NiAuBi3 (space group C2/m) | r2SCAN | colour CIELAB (L*) 83 | colour CIELAB (a*) 0.00 | colour CIELAB (b*) 1 | colour CIELAB (C*) 1
Mg2Cu2AgZn5 (space group P4/mbm) | r2SCAN | colour CIELAB (L*) 92 | colour CIELAB (a*) -2 | colour CIELAB (b*) 4 | colour CIELAB (C*) 4